Computed values

ZrPtSe₄ [C2/m], free-standing 2D crystal, 1 monolayer by HSE06+D3 => calculated smallest direct gap 1.304 eV
WMoS₃Se [P3m1], uniaxially strained by +1.2% along [0001] by DFT (LDA) => calculated smallest direct gap 1.219 eV